Computed values

formula & symmetry & system & functional & remark & result \\
\hline
NiTi$_{2}$Te$_{4}$ (nickel titanium telluride) & C2/m, no. 12 & - & HSE & - & computed E$_{g}$ (one spin channel) 0.41 eV \\
cubic ZrSrO$_{3}$ & Pm$\bar{3}$m, no. 221 & electrons in the conduction band & r2SCAN + spin-orbit coupling & - & maximum PF/τ at 300 K 12 ×10¹⁰ W/(m K² s); maximum PF/τ at 600 K 39 ×10¹⁰ W/(m K² s); maximum PF/τ at 900 K 75 ×10¹⁰ W/(m K² s) \\
LiBe$_{2}$AlTe$_{4}$ (lithium beryllium aluminum telluride) & I$\bar{4}$2m, no. 121 & - & r2SCAN+rVV10 shifted to the HSE06 gap & - & real part of the refractive index at 589 nm with the electric field perpendicular to c 2.70; c-axis refractive index at 589 nm 2.73 \\
La2Co2Sn & C2/c & - & r²SCAN & - & atomic volume 23.0 Å^3/atom \\
Ni$_{9}$MgGe$_{2}$AsO$_{16}$ & R$\bar{3}$m, no. 166 & - & r2SCAN+U & - & K$_{0}$ 180 GPa \\
LiK$_{2}$BiF$_{6}$ (lithium potassium bismuth fluoride) & R$\bar{3}$, no. 148 & - & GGA-PBEsol & - & total (electronic + ionic) dielectric constant 16.1 \\
Mo4P3 & Pnma & - & r²SCAN & - & Drude plasma energy ħΩ_p 2.58 eV; √⟨v_F²⟩ 2.70 ×10⁵ m/s; product of resistivity and mean free path 23.7 ×10⁻¹⁶ Ω m²; min. plasma freq. 1.13 eV; ħω_p (max) 4.14 eV; product of resistivity and electron mean free path along the most favourable axis 10.7 ×10⁻¹⁶ Ω m² \\
C$_{14}$H$_{8}$Cl$_{2}$N$_{4}$O$_{2}$ & C2/m, no. 12 & - & HSE & - & computed band gap E$_{g}$ 4.62 eV \\
ordered Hf$_{2}$AuAl$_{0.5}$In$_{0.5}$ & P4/nmm, no. 129 & periodic 2/2 multilayer & r²SCAN & - & D(E) averaged from about 0.4 eV below to about 0.4 eV above E$_{F}$ 0.762 states/eV per atom \\
K$_{6}$ZnF$_{12}$ (potassium zinc fluoride) & R$\bar{3}$, no. 148 & - & r²SCAN & - & PDOS(E$_{F}$) of zinc 3d orbitals per eV per atom of Zn 2.65; PDOS(E$_{F}$) of fluorine 2p orbitals per eV per atom of F 0.66 \\
Sc$_{4}$Rh$_{2}$In$_{5}$ intermetallic & P2/m, no. 10 & - & r²SCAN & - & R(450 nm) 48 %; R(550 nm) 53 %; R(633 nm) 59 %; R(650 nm) 60 % \\
RbPbBr$_{3}$ (rubidium lead bromide) & Pnma, no. 62 & - & r2SCAN+rVV10 & - & electron m* (∥ b) 0.28 mₑ; electron effective mass along [100] 0.93 mₑ; effective mass of electrons along the crystallographic c axis 11 mₑ \\
4H-SiC/a-La$_{0.5}$Y$_{0.5}$O$_{1.09}$N$_{0.27}$ interface & - & - & dielectric-dependent PBE0 & a learned potential made the glass & computed energy gap of the insulator 3.561 eV \\
monazite EuPO$_{4}$ & - & - & r²SCAN & - & energy above the convex hull 0.0 meV per atom; crystal binding energy relative to isolated atoms 5.79 eV/atom; D$_{calc}$ 5.75 g cm⁻³ \\
ordered Rb$_{1.5}$K$_{0.5}$AgSb & Pm, no. 6 & - & HSE & - & computed band gap E$_{g}$ 1.74 eV \\
AlY$_{2}$SiO$_{5}$N & C2, no. 5 & - & an estimate of Ce³⁺'s light (r2SCAN+U ΔSCF and a learned potential's force constants, scaled to measurement) & - & est. Ce(III) 5d-to-4f transition energy in emission 3.18 eV \\